Computed values

Mg2Pd3Pt4 (C2/m); r2SCAN; density of states at the Fermi energy 0.70 per eV per atom
Sn4Sb2TeSe (Fmm2); r²SCAN+rVV10; density of states at the Fermi energy 0.44 per eV per atom
intermetallic HfCoZn (Cmcm); r2SCAN; density of states at the Fermi energy 0.46 per eV per atom
lanthanum palladium tin antimonide LaPd₂SnSb (P4/nmm); r2SCAN; density of states at the Fermi energy 0.59 per eV per atom
intermetallic Sr₂MgPt₄In₃ (P4̄m2); r2SCAN; density of states at the Fermi energy 0.45 per eV per atom
cadmium phosphide CdP₁₅ (P1̄); r²SCAN+rVV10; density of states at the Fermi energy 0.28 per eV per atom
strontium niobium selenide SrNb₃Se₆ (P6₃/mcm); r²SCAN+rVV10; density of states at the Fermi energy 0.42 per eV per atom
Sr2RhPdBi2 (Ibam); r²SCAN+rVV10; density of states at the Fermi energy 0.78 per eV per atom
intermetallic Co₃Au₂Ga₈ (Cmmm); r2SCAN; density of states at the Fermi energy 0.34 per eV per atom
intermetallic Sc₄MgIn₅ (P4/mmm); r2SCAN; density of states at the Fermi energy 0.60 per eV per atom
intermetallic Zr₃Fe₂Ga₄ (C2/m); r2SCAN; density of states at the Fermi energy 0.46 per eV per atom
lithium zinc niobium oxide Li₃ZnNb₄O₁₂ (P1); r2SCAN; density of states at the Fermi energy 0.27 per eV per atom
strontium calcium lanthanum sulfide SrCaLa₂S₄ (P2/m); r²SCAN+rVV10; density of states at the Fermi energy 0.41 per eV per atom
intermetallic Ba₂Pt₂Sn (C2/c); r2SCAN; density of states at the Fermi energy 0.63 per eV per atom
intermetallic TaRh (P4/mmm); r2SCAN; density of states at the Fermi energy 0.71 per eV per atom
CrTa2SeS5 (Cm); r²SCAN+rVV10; density of states at the Fermi energy 0.39 per eV per atom
Ag₇SbSe₆ (R3); r2SCAN; density of states at the Fermi energy 0.069 per eV per atom
intermetallic Zr₂TiZn₅ (I4/mmm); r2SCAN; density of states at the Fermi energy 0.36 per eV per atom
intermetallic Y₆RhZn (I4/mmm); r2SCAN; density of states at the Fermi energy 0.73 per eV per atom
intermetallic La₂Pd₄AuGa₃ (P4̄m2); r2SCAN; density of states at the Fermi energy 0.59 per eV per atom
intermetallic MnFePd₃ (C2/m); r2SCAN; density of states at the Fermi energy 0.48 per eV per atom
intermetallic La₆Ru₂Zn (C2/m); r2SCAN; density of states at the Fermi energy 0.88 per eV per atom
strontium ruthenium silicide SrRuSi (P4/nmm); r2SCAN; density of states at the Fermi energy 0.28 per eV per atom
intermetallic Ca₂PdGa₁₀ (I4/mmm); r2SCAN; density of states at the Fermi energy 0.27 per eV per atom